Crystal & Space group & Theory & Remark & Excess enthalpy over a mechanical mixture of P4/mmm MnCo$_{2}$Ge and P4/mmm CrCo$_{2}$Ge [meV per atom] \\
\hline
MnCr$_{2}$Co$_{6}$Ge$_{3}$ & C2/m & r2SCAN & doubtful: it includes the strain energy of another functional's geometry & 2.241 \\